DFT results

| compound | space group | theory | result |
|---|---|---|---|
| Sr4CuGa3 | Pmm2 | r2SCAN | interband part of Im ε(ω) at a photon energy of 3 eV 6.2; interband part of Im ε(ω) at a photon energy of 5 eV 4.0 |
| BaZrO3(110) [Pm-3m]/Ge(100) [Fd-3m], lattice match 3 | - | r²SCAN+rVV10 | shortest interatomic distance across the interface 1.89 Å; interface dipole -1.52 eV |